Simulation summary

We ran r²SCAN with spin–orbit coupling on conduction-band electrons in LaScMoO6 (P312, trigonal) and found that its S (600 K, doping 1e+18 cm⁻³) is -768 μV K⁻¹, its S (600 K, doping 1e+19 cm⁻³) is -569 μV K⁻¹, its S (600 K, doping 1e+20 cm⁻³) is -373 μV K⁻¹ and its S (600 K, doping 1e+21 cm⁻³) is -189 μV K⁻¹.
We ran r2SCAN on Gd2Ni2Cu (Immm, orthorhombic) and found that its imaginary part of the dielectric constant due to interband transitions at 3 eV is 14 and its imaginary part of the dielectric constant due to interband transitions at 5 eV is 6.0.
When rhombohedral bismuth iron oxide is calculated with r²SCAN+U, the electron effective mass m* is 5.00 m_e.
When Cd vacancy in CdInPSe (R3m) is calculated with r²SCAN+rVV10 with HSE06 band edges (remark: further charges may be stable), the number of unpaired electrons per defect of charge +2 is 0.00, the number of unpaired electrons per defect of charge -1 is 1 and the number of unpaired electrons per defect of charge -2 is 0.00.
We ran r²SCAN+rVV10 on a BiTeCl/HfSeS heterobilayer and found that its interlayer adhesion energy is 10.6 meV/Å^2, its interlayer spacing is 3.25 angstrom and its interface dipole energy is -0.0300 eV.
When SrGa4Sn4 (P4_2/nmc, tetragonal) is calculated with r2SCAN, the width of the hyperbolic region is 0.00 eV and the avg. Im ε_inter for λ from 800 to 2500 nm is 96.
We ran r²SCAN+rVV10 on a film of CaF2(110) (Fm-3m) on CaSnO3(01-12) (R-3) and found that its work of separation per unit area is 1.12 J/m², its smallest cross-interface atomic separation is 2.05 angstrom and its interface dipole potential is -0.84 eV.
When Cs2U3O8(TeO3)2 (P-1) is calculated with r²SCAN shifted to the HSE06 gap with spin–orbit coupling, the refractive index (589 nm, 4° from c) is 1.82, the principal refractive index at 589 nm (47° from b) is 1.87 and the refractive index at 589 nm in a direction 32° from the a axis is 1.92.
When ordered Zr0.5Ti0.5PtSi (P-4m2, tetragonal) ((001) in-plane biaxial strain of -4.5%) is calculated with HSE06, the computed E_g is 1.4 eV.
We ran r²SCAN+U on dititanium trioxide (C2/c, monoclinic) (remark: the magnetic order is undecided) and found that its largest local moment is 0.64 μB and its magnetisation μ_0M is 0.00 T.
We ran r²SCAN+rVV10 on the interface between Rh(111) and AlF3(01−12) (remark: this method failed a lab check: a work of adhesion's change between two substrates) and found that its interface separation energy is 0.47 J/m², its interfacial work of adhesion (bounded above by 2γ of the metal) is 0.47 J/m² and its wetting angle θ is 146 degrees.
We ran r²SCAN+rVV10 on 1L GeS in contact with WSi2(110) (remark: the sheet didn't stay whole) and found that its energy per unit area to separate the interface into unrelaxed slabs is 1.55 J/m², its interfacial spacing is 2.48 angstrom, its contact work function is 4.29 eV and its E_vac(with sheet) − E_vac(without sheet) is -0.0839 eV.
We ran HSE06+D3 on a sheet of Bi2STeI2 (Pm) (3 layers) (remark: doubtful) and found that its surface electron affinity χ is 5.4 eV.
We ran r²SCAN+U on Ba10HgPtV6O24 (P3) (temperature: 300) and found that its maximum directional κ_L at room temperature from the r2SCAN+U phonon Boltzmann transport equation is 0.69 W m⁻¹ K⁻¹, its r2SCAN+U BTE mean phonon thermal conductivity at room temperature neglecting phonon-isotope scattering is 0.58 W m⁻¹ K⁻¹, its relative weight of four-phonon processes in the scattering of heat-conducting phonons at room temperature (r2SCAN+U Boltzmann transport) is 19.2 %, its MFP above which phonons contribute half of κ_L at room temperature from the Boltzmann transport equation with r²SCAN+U is 12.5 nm, its κ_L along a at room temperature (BTE, r2SCAN+U) is 0.53 W m⁻¹ K⁻¹ and its b-axis lattice thermal conductivity κ_l at room temperature from Boltzmann transport theory at the r²SCAN+U level is 0.53 W m⁻¹ K⁻¹.
We ran r2SCAN on Ca8In2Bi (Immm) and found that its g(E_F) is 0.51 per eV per atom.
We ran rMS-RPBEl on Ti3RuPt2Si3 (P3m1, trigonal) and found that its computed E_g is 0.0 eV.